formula; space group; theory; hole mass (in the ab plane) [m_e]; hole mass (along c) [m_e]
rhombohedral Li3 Se8 Sm3 Zr1; R-3m; r2SCAN+rVV10; 2.1; 0.35